DFT results

Within r2SCAN+D3(BJ), C4H10NO5Re (Pca21) is found to have a cell volume V (Z = 4) of 769.7 Å³.